NaBC [P6₃/mmc, No. 194] by DFT (PBEsol) → unit-cell volume (6 atoms) 56.59 Å³
AlGa₇C₂O₈ [P1, No. 1] by MACE-MPA-0 (machine-learned potential) → unit-cell volume 249.6 Å³, number of formula units Z 1
V6Ge2B [P-62m] by r2SCAN meta-GGA → unit-cell volume 114.8 Å³, number of formula units Z 1
SnSi2 [P3m1] by PET-OMat-S (machine-learned potential) → unit-cell volume 151.4 Å³, number of atoms in the cell 6, volume per atom 25.24 Å³
NiO [P4₂/mmc, No. 131] by r2SCAN meta-GGA → unit-cell volume 38.77 Å³, number of formula units Z 2, volume per atom 9.692 Å³
ScGa3O6 [P21/m] by r2SCAN meta-GGA → unit-cell volume (20 atoms) 222.6 Å³
L12 Pt₃Sn [Pm-3m, No. 221] by SevenNet-0 (machine-learned potential) → unit-cell volume (4 atoms) 67.10 Å³
KScHf2O6 [I-42m] by DFT (PBEsol) → unit-cell volume (Z = 2) 251.1 Å³
Nb₄Pd₄SiGe₃ [Pm, No. 6] by r2SCAN meta-GGA → unit-cell volume 188.0 Å³, number of formula units Z 1
D019 Ni₃Sn by r2SCAN meta-GGA → unit-cell volume 100.2 Å³, number of formula units Z 2, volume per atom 12.53 Å³
Pt₄Pd₂Si₃ [Amm2, No. 38] by DFT (PBE) → unit-cell volume (18 atoms) 264.9 Å³, volume per atom 14.72 Å³
Al3GaN4 [P63mc] by DFT (PBE) → unit-cell volume 174.6 Å³, number of atoms in the cell 16, volume per atom 10.91 Å³
MnFe₂Ni [P-6m2, No. 187] by r2SCAN meta-GGA (remark: doubtful) → unit-cell volume 48.96 Å³, number of atoms in the cell 4
TaZn2Ga [P4/mmm] by r2SCAN meta-GGA → unit-cell volume (Z = 1) 59.36 Å³
MgBeHg4S6 [Cm] by HSE06 hybrid DFT → unit-cell volume 551.4 Å³, number of formula units Z 2
Mn2Co3Ni3 [P-4m2] by MACE-MPA-0 (machine-learned potential) → unit-cell volume 91.23 Å³, number of atoms in the cell 8